DFT results

## Ni₂PtCoSi₄ (No. 6)
SevenNet-l3i5 (machine-learned potential) results
unit cell volume (8 atoms): 102.5 Å³

## Ga₅N₄As (No. 119)
r²SCAN results
unit cell volume (Z = 2): 264.5 Å³

## MnPtSi (Pnma)
GGA-PBE results
unit cell volume (12 atoms): 170.9 Å³

## Ta (No. 225)
CHGNet 0.3.0 (machine-learned potential) results
conventional cell volume (4 atoms): 75.22 Å³

## Pt₇Nb₆ (No. 166)
PET-OMat-S (machine-learned potential) results
unit cell volume (hexagonal axes): 662.8 Å³
number of atoms in the cell: 39

## Sn₂SiGe₃ (No. 156)
GGA-PBE results
unit cell volume (6 atoms): 163.2 Å³

## Zn₂Pb₃Se₅ (No. 160)
rVV10 results
cell volume (hexagonal axes, Z = 3): 857.3 Å³

## SrSnS2 (Pmn21)
SevenNet-l3i5 (machine-learned potential) results
volume of the conventional unit cell (Z = 2): 217.0 Å³

## ZnAgCsSe₂ (No. 119)
r2SCAN+D3(BJ)-ATM results
volume of the conventional unit cell: 266.8 Å³
number of formula units Z: 2
volume per atom: 26.68 Å³

## Co₂NdB₂ (No. 139)
PET-OMat-S (machine-learned potential) results
unit cell volume: 127.8 Å³
number of atoms in the cell: 10

## PdZrSi₂ (No. 31)
PET-OMat-S (machine-learned potential) results
cell volume (8 atoms): 127.1 Å³

## Ta₂La₂O₅Se₂ (No. 139)
MACE-MPA-0 (machine-learned potential) results
conventional cell volume (22 atoms): 390.7 Å³

## rock-salt YAs (Fm-3m)
LAK results
cell volume: 203.9 Å³
number of atoms in the cell: 8

## MoCoLiCl₆ (No. 34)
r2SCAN+rVV10 results
unit cell volume (18 atoms): 383.9 Å³

## RhPt2Al4 (C2/m)
r²SCAN results
volume of the conventional unit cell (Z = 2): 211.1 Å³

## LaMg4Zn8 (I4/mmm)
r²SCAN results
volume of the unit cell (26 atoms): 456.3 Å³
volume per atom: 17.55 Å³

## Al₃Sc₂La (No. 123)
r²SCAN results
conventional cell volume (Z = 1): 131.1 Å³

## Cu₄Pd₁₅Mg (No. 123)
r²SCAN results
conventional cell volume: 286.6 Å³
number of formula units Z: 1

## Pd (No. 227)
LDA results
unit cell volume (24 atoms): 359.8 Å³
volume per atom: 14.99 Å³

## HgCd₂S₃ (No. 36)
r²SCAN results
unit cell volume: 614.7 Å³
number of atoms in the cell: 24

## TaZnF₇ (No. 74)
r²SCAN results
unit cell volume: 590.0 Å³
number of formula units Z: 4

## Au₅Pd₃Rh (No. 44)
MACE-MPA-0 (machine-learned potential) results
unit cell volume (Z = 2): 300.6 Å³

## CaBe2Ge2-type Co₂UP₂
LDA results
conventional cell volume: 130.7 Å³
number of formula units Z: 2

## AuNiRu₄ (No. 123)
r²SCAN results
volume of the unit cell: 82.86 Å³
number of formula units Z: 1

## SiP2O7 (Pa-3)
revPBE results
unit-cell volume: 471.6 Å³
number of atoms in the cell: 40

## Al₂Ni₂CoTi (No. 38)
GGA-PBEsol results
unit cell volume: 144.8 Å³
number of atoms in the cell: 12

## ordered Hf₀.₂₅Ti₀.₇₅ (No. 44)
r²SCAN results
unit cell volume (8 atoms): 149.0 Å³

## Al₃BAs₃Sb (No. 156)
AM05 results
volume of the unit cell: 176.7 Å³
number of atoms in the cell: 8

## C₁₃H₁₃ClN₂OS (No. 2)
r2SCAN+rVV10 results
cell volume V: 652.2 Å³
number of formula units Z: 2
volume per atom: 10.52 Å³

## InCuSeS (No. 1)
r²SCAN results
unit-cell volume: 366.0 Å³
number of formula units Z: 4

## IrNi₇Ta₄ (No. 12)
HSE results
unit cell volume: 315.3 Å³
number of formula units Z: 2

## PbSiGe₆ (No. 38)
GGA-PBE results
unit cell volume (Z = 2): 409.7 Å³